Computed values

Within GGA-PBEsol, Ta3W4Ti (Pmm2) is found to have a density of states within about 0.2 eV of the Fermi level of 0.969 states/eV per atom, a shear modulus (Hill average) of 67.37 GPa, a Young's modulus (Hill average) of 185.0 GPa, a Poisson's ratio (Hill average) of 0.373, a longitudinal speed of sound in a polycrystal of 4.491 km/s and a transverse speed of sound in a polycrystal of 2.020 km/s.
Within TM, PbGe (P6_3mc) (in the unit cell of SnGe) is found to have a density of states within about 0.2 eV of the Fermi level of 0.095 states/eV per atom.
fcc Ir (Fm-3m) was studied in AM05, where its density of states within about 0.2 eV of the Fermi level equals 0.909 states/eV per atom and its mean Fermi velocity equals 7.955 10⁵ m/s.
Within GGA-PBEsol, MnNi7 (I4/mmm) is found to have a density of states within about 0.2 eV of the Fermi level of 1.319 states/eV per atom, a spin polarisation near the Fermi level of -47.44 % and a largest spin moment on one atom of 3.129 μB.
SnSi8C (R3m) (under uniaxial strain of -0.8% in the [11-20] direction) was studied in HSEsol, where its density of states within about 0.2 eV of the Fermi level equals 0.096 states/eV per atom, its energy relative to the unstrained cell equals 0.248 meV/atom and its uniaxial stress, positive in tension equals -0.822 GPa.
Within HSE, Ti4AuZnC2 (P-6m2) (remark: doubtful: the average over energy may be far from the value at the Fermi level itself, and can even change the other way) is found to have a density of states within about 0.2 eV of the Fermi level of 0.500 states/eV per atom.
Lu2RuNi3 (R-3m) was studied in r2SCAN+rVV10+SOC, where its density of states within about 0.2 eV of the Fermi level equals 0.910 states/eV per atom.
TaNiSi (F-43m) (-1% biaxial strain parallel to (001)) was studied in r2SCAN+rVV10, where its density of states within about 0.2 eV of the Fermi level equals 0.680 states/eV per atom, its mean Fermi velocity equals 4.058 10⁵ m/s, its Drude plasma energy (mean over directions) equals 4.784 eV, its Drude plasma energy (in the basal plane) equals 4.838 eV, its Drude plasma energy (along c) equals 4.673 eV and its resistivity times mean free path, ρλ (mean over directions) equals 9.388 10⁻¹⁶ Ω m².